Simulation summary

With r²SCAN+rVV10, we obtain for CuAlGeSe₄ in I4̄ a ΔEf of -0.56 eV per atom.